Calculated properties

With r²SCAN+U+rVV10, we obtain for CoSb2O3Br2 in #2 a calculated smallest valence-to-conduction band separation at the same k-point of 2.92 eV and a calculated electronic band gap Eg with SOC included of 2.85 eV.
Calculations on C14H15N3O in #4 with r²SCAN+rVV10 yield a calculated smallest valence-to-conduction band separation at the same k-point of 3.49 eV.